Simulation summary

DFT (r2SCAN) run on CrZn4 [I4/m] finished: shortest Zn–Zn bond length = 2.64 Å, dNN(Cr–Zn) = 2.73 Å
r2SCAN+rVV10 run on LiPbSmCl6 [P-31c] finished: dNN(Li–Cl) = 2.57 Å, dNN(Sm–Cl) = 2.70 Å, dNN(Pb–Cl) = 2.89 Å
r2SCAN+rVV10 run on CsAgS4 [P212121] finished: shortest S–S bond length = 2.05 Å, dNN(Ag–S) = 2.51 Å, dNN(Cs–S) = 3.47 Å
r2SCAN+rVV10 run on Rb3Ag2Br7 [I4/mmm] finished: dNN(Ag–Br) = 2.66 Å, dNN(Rb–Br) = 3.38 Å